Q: What does r²SCAN+rVV10 shifted to the HSE06 gap give for Rb10O3Br4 (I4/mmm)?
A: The refractive index at 589 nm (across c) is 1.67 and the refractive index at 589 nm (along c) is 1.72.

Task: estimate the r²SCAN shifted to the HSE06 gap result for NpMgCsF$_{6}$ (Imma, orthorhombic).
Answer: refractive index at 589 nm (along a) 1.54, refractive index at 589 nm (along b) 1.52 and refractive index at 589 nm (along c) 1.50

Q: What does r²SCAN shifted to the HSE06 gap give for terbium oxide chloride (P4/nmm, tetragonal)?
A: The refractive index at 589 nm (across c) is 2.03 and the refractive index at 589 nm (along c) is 1.98.

Task: estimate the r²SCAN+U shifted to the HSE06 gap result for LiV4OF11 (P1).
Answer: refractive index at 589 nm (at 45° from a) 1.64, refractive index at 589 nm (nearly perpendicular to the ab plane) 2.14 and refractive index at 589 nm (at 45° from b) 2.27

Task: estimate the r²SCAN+rVV10 shifted to the HSE06 gap result for Au$_{2}$BaGeSe$_{4}$ (I222, orthorhombic).
Answer: refractive index at 589 nm (along a) 3.23, refractive index at 589 nm (along b) 3.29 and refractive index at 589 nm (along c) 2.92

Task: estimate the r²SCAN shifted to the HSE06 gap result for BeLiN (P2$_{1}$/c, monoclinic).
Answer: refractive index at 589 nm (perpendicular to the bc plane) 1.99, refractive index at 589 nm (along b) 2.03 and refractive index at 589 nm (along c) 2.08

Task: estimate the r²SCAN+rVV10 shifted to the HSE06 gap result for Cs4PCl (R-3m).
Answer: refractive index at 589 nm (across c) 1.35 and refractive index at 589 nm (along c) 1.84

Task: estimate the r²SCAN+rVV10 shifted to the HSE06 gap result for SnMgBa$_{2}$Te$_{5}$ (Cmc2$_{1}$, orthorhombic).
Answer: refractive index at 589 nm (along a) 2.98, refractive index at 589 nm (along b) 2.75 and refractive index at 589 nm (along c) 3.16

Q: What does r²SCAN+U shifted to the HSE06 gap give for RuCoNaCl$_{6}$ (C2, monoclinic)?
A: The refractive index at 589 nm (at 18° from a) is 2.01, the refractive index at 589 nm (along b) is 2.16 and the refractive index at 589 nm (at 19° from c) is 2.28.

Task: estimate the r²SCAN+U shifted to the HSE06 gap result for manganese tris(metaphosphate) (Pccn, orthorhombic).
Answer: refractive index at 589 nm (along a) 1.63, refractive index at 589 nm (along b) 1.70 and refractive index at 589 nm (along c) 1.72

Task: estimate the r²SCAN shifted to the HSE06 gap result for NbGaMg$_{2}$N$_{4}$ (Pmn2$_{1}$, orthorhombic).
Answer: refractive index at 589 nm (along a) 2.39, refractive index at 589 nm (along b) 2.31 and refractive index at 589 nm (along c) 2.40

Task: estimate the r²SCAN+rVV10 shifted to the HSE06 gap result for InAuSe$_{2}$ (I-42m, tetragonal).
Answer: refractive index at 589 nm (across c) 2.92 and refractive index at 589 nm (along c) 2.89

Task: estimate the r²SCAN+rVV10 shifted to the HSE06 gap result for In$_{2}$K$_{2}$Sb$_{2}$O (C2/m, monoclinic).
Answer: refractive index at 589 nm (at 18° from a) 3.00, refractive index at 589 nm (at 13° from c) 3.70 and refractive index at 589 nm (along b) 4.39

Task: estimate the r²SCAN+rVV10 shifted to the HSE06 gap result for Pb$_{4}$SBr$_{6}$ (Cm, monoclinic).
Answer: refractive index at 589 nm (nearly perpendicular to the ab plane) 2.55, refractive index at 589 nm (at 4° from a) 2.59 and refractive index at 589 nm (along b) 2.62

Q: What does r²SCAN shifted to the HSE06 gap give for Cd$_{2}$K$_{2}$O$_{3}$ (P2$_{1}$/c, monoclinic)?
A: The refractive index at 589 nm (nearly perpendicular to the ab plane) is 2.16, the refractive index at 589 nm (along b) is 2.26 and the refractive index at 589 nm (at 5° from a) is 2.27.

Task: estimate the r²SCAN+rVV10 shifted to the HSE06 gap result for Hg$_{3}$SiTe$_{2}$F$_{6}$ (C2/m, monoclinic).
Answer: refractive index at 589 nm (at 19° from a) 2.33, refractive index at 589 nm (along b) 2.60 and refractive index at 589 nm (at 29° from c) 2.69